We ran DFT (PBEsol) on MgCd5ZnTe7 (space group R3m) and found that its lowest optical phonon frequency at Γ (imaginary shown as negative) is 16.43 1/cm.

When Cd2ZnTe3 (space group P3m1) (+1% (0001) biaxial strain, out-of-plane dimension fixed) is calculated with SevenNet-0 (machine-learned potential), the lowest optical phonon frequency at Γ (imaginary shown as negative) is 28.14 1/cm.